compound	space group	method	quadrupole coupling size (In) [MHz]	highest NQR line (In) [MHz]
orthorhombic In2AuPt2MgLa3	Amm2	r2SCAN	78.0	13.0